First-principles data

Task: estimate the r²SCAN result for Cr4AlSi in #123.
Answer: main component Vzz of the EFG tensor at Al -0.66 ×10²¹ V/m², asymmetry parameter of the electric field gradient at Al 0.00, magnitude of e²qQ/h at the Al site 2.33 MHz, highest Al NQR frequency 0.698 MHz, main component Vzz of the EFG tensor at Si -1.61 ×10²¹ V/m² and asymmetry parameter of the electric field gradient at Si 0.00

Q: What does r²SCAN give for MgNbPd6 in #123?
A: The main component Vzz of the EFG tensor at Mg is 0.26 ×10²¹ V/m², the asymmetry parameter of the electric field gradient at Mg is 0.00, the magnitude of e²qQ/h at the Mg site is 1.27 MHz, the highest Mg NQR frequency is 0.380 MHz, the main component Vzz of the EFG tensor at Nb is -0.64 ×10²¹ V/m² and the asymmetry parameter of the electric field gradient at Nb is 0.00.

Q: What does r²SCAN give for Na4Y3NpS8 in #166?
A: The main component Vzz of the EFG tensor at Y is 1.71 ×10²¹ V/m² and the asymmetry parameter of the electric field gradient at Y is 0.13.

Q: What does r²SCAN give for ZrCoNi2 in #123?
A: The main component Vzz of the EFG tensor at Zr is -0.60 ×10²¹ V/m², the asymmetry parameter of the electric field gradient at Zr is 0.00, the magnitude of e²qQ/h at the Zr site is 2.57 MHz, the highest Zr NQR frequency is 0.770 MHz, the main component Vzz of the EFG tensor at Co is -0.97 ×10²¹ V/m² and the asymmetry parameter of the electric field gradient at Co is 0.00.

Q: What does r²SCAN give for P2SeO7 in Pa-3?
A: The main component Vzz of the EFG tensor at P is 4.84 ×10²¹ V/m², the asymmetry parameter of the electric field gradient at P is 0.00, the main component Vzz of the EFG tensor at Se is 6.21 ×10²¹ V/m² and the asymmetry parameter of the electric field gradient at Se is 0.00.

Task: estimate the r²SCAN result for CuAu-I-type MnPd.
Answer: main component Vzz of the EFG tensor at Mn -1.34 ×10²¹ V/m², asymmetry parameter of the electric field gradient at Mn 0.00, magnitude of e²qQ/h at the Mn site 10.7 MHz and highest Mn NQR frequency 3.20 MHz

Task: estimate the r2SCAN+rVV10 result for C14H14N2O2S in #2.
Answer: main component Vzz of the EFG tensor at S 15.5 ×10²¹ V/m², asymmetry parameter of the electric field gradient at S 0.40, magnitude of e²qQ/h at the S site 26.0 MHz and highest S NQR frequency 13.3 MHz

Q: What does r2SCAN+rVV10 give for Bi2Cu2ScO4S2 in #139?
A: The main component Vzz of the EFG tensor at Bi is -29.5 ×10²¹ V/m², the asymmetry parameter of the electric field gradient at Bi is 0.00, the magnitude of e²qQ/h at the Bi site is 301 MHz, the highest Bi NQR frequency is 50.2 MHz, the main component Vzz of the EFG tensor at Cu is 2.87 ×10²¹ V/m² and the asymmetry parameter of the electric field gradient at Cu is 0.00.

Task: estimate the r²SCAN result for NdIr4B4 in P42/n.
Answer: main component Vzz of the EFG tensor at B 1.34 ×10²¹ V/m², asymmetry parameter of the electric field gradient at B 0.69, magnitude of e²qQ/h at the B site 1.31 MHz and highest B NQR frequency 0.706 MHz

Q: What does r2SCAN+U give for Rb3Mg2PuCl9 in P-3m1?
A: The main component Vzz of the EFG tensor at Mg is 0.064 ×10²¹ V/m², the asymmetry parameter of the electric field gradient at Mg is 0.16, the magnitude of e²qQ/h at the Mg site is 0.308 MHz and the highest Mg NQR frequency is 0.092 MHz.

Task: estimate the r²SCAN result for Mn3Co3Ga2 in #47.
Answer: main component Vzz of the EFG tensor at Ga 0.91 ×10²¹ V/m², asymmetry parameter of the electric field gradient at Ga 0.27, magnitude of e²qQ/h at the Ga site 3.78 MHz and highest Ga NQR frequency 1.91 MHz

Task: estimate the r²SCAN result for ScPdCu4 in #216.
Answer: main component Vzz of the EFG tensor at Sc 0.00 ×10²¹ V/m², main component Vzz of the EFG tensor at Pd 0.00 ×10²¹ V/m², main component Vzz of the EFG tensor at Cu -2.92 ×10²¹ V/m², asymmetry parameter of the electric field gradient at Cu 0.00, magnitude of e²qQ/h at the Cu site 15.6 MHz and highest Cu NQR frequency 7.78 MHz

Task: estimate the r2SCAN+rVV10 result for CsRhP2S7 in #5.
Answer: main component Vzz of the EFG tensor at Cs 7.54 ×10²¹ V/m², asymmetry parameter of the electric field gradient at Cs 0.59, magnitude of e²qQ/h at the Cs site 0.625 MHz, highest Cs NQR frequency 0.129 MHz, main component Vzz of the EFG tensor at Rh 2.41 ×10²¹ V/m² and asymmetry parameter of the electric field gradient at Rh 0.18

Q: What does r²SCAN give for Hf4GaC2Sb in #187?
A: The main component Vzz of the EFG tensor at Sb is -19.4 ×10²¹ V/m², the asymmetry parameter of the electric field gradient at Sb is 0.00, the magnitude of e²qQ/h at the Sb site is 255 MHz and the highest Sb NQR frequency is 76.4 MHz.

Q: What does r²SCAN give for Co6Ni8Pt in #148?
A: The main component Vzz of the EFG tensor at Co is 2.63 ×10²¹ V/m², the asymmetry parameter of the electric field gradient at Co is 0.30, the magnitude of e²qQ/h at the Co site is 26.7 MHz and the highest Co NQR frequency is 5.66 MHz.

Task: estimate the r2SCAN+U result for Sr3NiRh2O9 in #164.
Answer: main component Vzz of the EFG tensor at Ni -0.08 ×10²¹ V/m², asymmetry parameter of the electric field gradient at Ni 0.00, magnitude of e²qQ/h at the Ni site 0.308 MHz, highest Ni NQR frequency 0.154 MHz, main component Vzz of the EFG tensor at Rh -1.13 ×10²¹ V/m² and asymmetry parameter of the electric field gradient at Rh 0.00

Q: What does r²SCAN give for La10Ge3P3 in #189?
A: The main component Vzz of the EFG tensor at Ge is 4.74 ×10²¹ V/m², the asymmetry parameter of the electric field gradient at Ge is 0.11, the magnitude of e²qQ/h at the Ge site is 22.4 MHz, the highest Ge NQR frequency is 3.74 MHz, the main component Vzz of the EFG tensor at P is 2.28 ×10²¹ V/m² and the asymmetry parameter of the electric field gradient at P is 0.72.

Q: What does r2SCAN+rVV10 give for Na2SnS3·7H2O in P-1?
A: The main component Vzz of the EFG tensor at Sn is -13.4 ×10²¹ V/m² and the asymmetry parameter of the electric field gradient at Sn is 0.82.

Q: What does r2SCAN+rVV10 give for PaBrCl3 in #12?
A: The main component Vzz of the EFG tensor at Br is 12.0 ×10²¹ V/m², the asymmetry parameter of the electric field gradient at Br is 0.74, the magnitude of e²qQ/h at the Br site is 89.5 MHz and the highest Br NQR frequency is 48.6 MHz.

Task: estimate the r²SCAN result for chalcocyanite (CuSO4).
Answer: main component Vzz of the EFG tensor at Cu -18.9 ×10²¹ V/m², asymmetry parameter of the electric field gradient at Cu 0.24, magnitude of e²qQ/h at the Cu site 100 MHz, highest Cu NQR frequency 50.7 MHz, main component Vzz of the EFG tensor at S -2.88 ×10²¹ V/m² and asymmetry parameter of the electric field gradient at S 0.38

Q: What does r²SCAN give for Au8Zn2Si in #71?
A: The main component Vzz of the EFG tensor at Zn is -4.19 ×10²¹ V/m², the asymmetry parameter of the electric field gradient at Zn is 0.19, the magnitude of e²qQ/h at the Zn site is 12.3 MHz, the highest Zn NQR frequency is 3.68 MHz and the main component Vzz of the EFG tensor at Si is 3.61 ×10²¹ V/m².

Q: What does r²SCAN give for La2TcPt3Si4 in #115?
A: The main component Vzz of the EFG tensor at La is 1.99 ×10²¹ V/m², the magnitude of e²qQ/h at the La site is 9.89 MHz, the highest La NQR frequency is 2.11 MHz and the asymmetry parameter of the electric field gradient at Tc is 0.00.

Task: estimate the r²SCAN result for La3N2Br in P63/mmc.
Answer: main component Vzz of the EFG tensor at N 0.80 ×10²¹ V/m², asymmetry parameter of the electric field gradient at N 0.00, magnitude of e²qQ/h at the N site 0.395 MHz, highest N NQR frequency 0.296 MHz, main component Vzz of the EFG tensor at Br 9.20 ×10²¹ V/m² and asymmetry parameter of the electric field gradient at Br 0.00

Q: What does r²SCAN give for LaYbO3 in #62?
A: The main component Vzz of the EFG tensor at La is -15.3 ×10²¹ V/m², the asymmetry parameter of the electric field gradient at La is 0.57, the magnitude of e²qQ/h at the La site is 76.1 MHz and the highest La NQR frequency is 15.8 MHz.

Q: What does r2SCAN+rVV10 give for K2AgInCl6 in #14?
A: The main component Vzz of the EFG tensor at K is -0.62 ×10²¹ V/m², the asymmetry parameter of the electric field gradient at K is 0.35, the magnitude of e²qQ/h at the K site is 0.909 MHz, the highest K NQR frequency is 0.464 MHz, the main component Vzz of the EFG tensor at Ag is 1.24 ×10²¹ V/m² and the asymmetry parameter of the electric field gradient at Ag is 0.64.

Q: What does r²SCAN give for K4TlF5 in #71?
A: The main component Vzz of the EFG tensor at Tl is -3.77 ×10²¹ V/m² and the asymmetry parameter of the electric field gradient at Tl is 0.49.

Q: What does r2SCAN+rVV10 give for Ba2CrS4 in #62?
A: The main component Vzz of the EFG tensor at Cr is -0.30 ×10²¹ V/m², the asymmetry parameter of the electric field gradient at Cr is 0.48, the magnitude of e²qQ/h at the Cr site is 1.08 MHz and the highest Cr NQR frequency is 0.558 MHz.

Task: estimate the r²SCAN result for Sc3V2Si3 in #193.
Answer: main component Vzz of the EFG tensor at Sc -1.52 ×10²¹ V/m², asymmetry parameter of the electric field gradient at Sc 0.13, magnitude of e²qQ/h at the Sc site 8.08 MHz, highest Sc NQR frequency 1.73 MHz, main component Vzz of the EFG tensor at V -2.97 ×10²¹ V/m² and asymmetry parameter of the electric field gradient at V 0.08

Task: estimate the r2SCAN+rVV10 result for RbSb2Br7 in #2.
Answer: main component Vzz of the EFG tensor at Rb -0.64 ×10²¹ V/m², asymmetry parameter of the electric field gradient at Rb 0.91, magnitude of e²qQ/h at the Rb site 2.08 MHz and highest Rb NQR frequency 1.18 MHz

Q: What does r²SCAN give for YCoSi2 in #11?
A: The main component Vzz of the EFG tensor at Y is 1.84 ×10²¹ V/m², the asymmetry parameter of the electric field gradient at Y is 0.04, the main component Vzz of the EFG tensor at Co is 4.19 ×10²¹ V/m², the asymmetry parameter of the electric field gradient at Co is 0.80, the magnitude of e²qQ/h at the Co site is 42.6 MHz and the highest Co NQR frequency is 8.50 MHz.

Q: What does r²SCAN give for Y2NiPt3In2 in #156?
A: The main component Vzz of the EFG tensor at Ni is -4.98 ×10²¹ V/m², the asymmetry parameter of the electric field gradient at Ni is 0.00, the magnitude of e²qQ/h at the Ni site is 19.5 MHz and the highest Ni NQR frequency is 9.76 MHz.

Q: What does r²SCAN give for La2MgIr3Si4 in #115?
A: The main component Vzz of the EFG tensor at La is 6.44 ×10²¹ V/m², the asymmetry parameter of the electric field gradient at La is 0.80, the magnitude of e²qQ/h at the La site is 32.1 MHz, the highest La NQR frequency is 6.41 MHz, the main component Vzz of the EFG tensor at Mg is 0.48 ×10²¹ V/m² and the asymmetry parameter of the electric field gradient at Mg is 0.00.